Calculated properties

When SrO (P63/mmc) is calculated with DFT-PBEsol, the temperature coefficient of the bandgap dE_g/dT around 300 K, excluding thermal expansion is -0.453 meV/K, the ε∞ (PBEsol) is 3.90, the PBEsol static relative permittivity εr is 20.7 and the average polar phonon energy (PBEsol) is 56 meV. Measurements on SrO (cubic, Fm-3m) find a static permittivity of 13.3. Measurements on SrO (rock salt, Fm-3m) find an electronic permittivity of 3.3.